Simulation summary

## RbLi2Sb (Pmmn)
r²SCAN+rVV10 results
effective mass of holes in the a direction: 0.20 m0
b-axis hole mass mh,b: 0.75 m0
hole effective mass along the c axis: 13 m0

## Ba5Se4S (Immm, orthorhombic)
r²SCAN+rVV10 results
b-axis hole mass mh,b: 0.64 m0
hole effective mass along the c axis: 1.0 m0
effective mass of holes in the a direction: 1.1 m0

## HgGe2I4 (R-3m, rhombohedral)
r²SCAN+rVV10 results
hole eff. mass (ab plane): 1.7 m0
hole effective mass along the c axis: 0.81 m0

## C12H14O4S (P21)
r²SCAN+rVV10 results
b-axis hole mass mh,b: 10 m0
hole effective mass along the c axis: 46 m0

## AuScOSe (P2221, orthorhombic)
DFT (r2SCAN) results
hole effective mass along the c axis: 0.45 m0
effective mass of holes in the a direction: 0.70 m0
b-axis hole mass mh,b: 2.3 m0

## NiV2O6·4H2O (C2/c, monoclinic)
r²SCAN+U results
hole eff. mass (6° from bc-plane normal): 40 m0

## Cu2ScInO4 (P-3m1, trigonal)
DFT (r2SCAN) results
hole eff. mass (ab plane): 2.0 m0
hole effective mass along the c axis: 8.0 m0

## β-VO(PO4)
DFT (r2SCAN) results
b-axis hole mass mh,b: 1.6 m0
hole effective mass along the c axis: 5.8 m0
effective mass of holes in the a direction: 6.5 m0

## K2IrBr4F2 (C2/m, monoclinic)
r²SCAN+rVV10 results
b-axis hole mass mh,b: 2.3 m0
hole band mass in a direction inclined at 18° to [001]: 3.2 m0
hole eff. mass (18° from bc-plane normal): 6.5 m0

## C15H11NO2S6 (P-1, triclinic)
r²SCAN+rVV10 results
hole effective mass mh* at 26° to the [110] axis: 4.0 m0
hole effective mass mh* at 17° to the [10−1] axis: 6.8 m0
hole effective mass at 20° from the normal to the ac plane: 13 m0

## ZnCoO3 (C2/c, monoclinic)
r²SCAN+U results
mh at 2° to the (001) plane normal: 2.0 m0
hole effective mass at 2° from the a axis: 15 m0
b-axis hole mass mh,b: 22 m0

## K2SrPa2O7 (I4/mmm, tetragonal)
DFT (r2SCAN) results
hole eff. mass (ab plane): 4.2 m0
hole effective mass along the c axis: 11 m0

## Ac2SiCl2 (P-3m1)
r²SCAN+rVV10 results
hole eff. mass (ab plane): 1.3 m0
hole effective mass along the c axis: 6.9 m0

## SrGdAgS3 (C2/m)
DFT (r2SCAN) results
b-axis hole mass mh,b: 0.35 m0
hole effective mass along the c axis: 0.69 m0
effective mass of holes normal to the (100) plane: 47 m0

## Ba2SrF8 (C2/m, monoclinic)
DFT (r2SCAN) results
b-axis hole mass mh,b: 2.5 m0
hole band mass in a direction inclined at 2° to [001]: 9.2 m0

## CuAlIBr3 (P1, triclinic)
r²SCAN+rVV10 results
hole effective mass mh* at 3° to the [1−10] axis: 2.7 m0
hole effective mass mh* normal to the (001) plane: 10 m0
hole effective mass mh* at 4° to the [110] axis: 17 m0

## Cs2AgF3 (C2/c, monoclinic)
DFT (r2SCAN) results
hole effective mass along the c axis: 10 m0
b-axis hole mass mh,b: 31 m0

## Cs2ZnZrS4 (Fddd)
r²SCAN+rVV10 results
effective mass of holes in the a direction: 1.2 m0
b-axis hole mass mh,b: 2.4 m0
hole effective mass along the c axis: 31 m0

## HoErAc2O6 (P21/c, monoclinic)
DFT (r2SCAN) results
effective mass of holes in the a direction: 2.2 m0
b-axis hole mass mh,b: 4.0 m0
hole effective mass mh* normal to the (001) plane: 4.8 m0

## NiCoF4 (Cmmm, orthorhombic)
r²SCAN+U results
hole effective mass along the c axis: 7.4 m0
b-axis hole mass mh,b: 17 m0
effective mass of holes in the a direction: 41 m0

## Tl2PbGeS4 (P21/c, monoclinic)
r²SCAN+rVV10 results
hole band mass in a direction inclined at 12° to [001]: 1.2 m0
b-axis hole mass mh,b: 1.4 m0
hole eff. mass (12° from bc-plane normal): 2.6 m0

## MoAt3 (P63/mcm, hexagonal)
r²SCAN+rVV10 results
hole eff. mass (ab plane): 3.4 m0
hole effective mass along the c axis: 1.1 m0

## CsTl2MnBr5 (I4/mcm, tetragonal)
r²SCAN+U+rVV10 results
hole eff. mass (ab plane): 1.1 m0
hole effective mass along the c axis: 14 m0

## Zn4MnS5 (P3m1)
DFT (r2SCAN) results
hole eff. mass (ab plane): 1.0 m0